the (100) Heusler ScCu2In surface (outermost layer half a plane of Cu, subsurface ScIn) was studied in r2SCAN meta-GGA, where its outward displacement of the outermost Cu atoms relative to the slab centre equals -0.22 Å. Within r²SCAN+rVV10, LiCrP2Se6 [C2, monoclinic] is found to have a formation energy of -0.6 eV atom⁻¹. TaVMoRu [P4mm, tetragonal] ((100) biaxial strain, ε = +0.5%) was studied in PET-MAD-S 1.6 (machine-learned potential), where its lowest q = 0 optical phonon frequency ν_opt (minus sign if imaginary) equals 123.5 cm-1. Within r2SCAN meta-GGA, HfPd4Al3 [R-3m, rhombohedral] is found to have a L* value of 79, a redness (a*) of -5, a b* value of 11 and a metric chroma C*_ab of 12.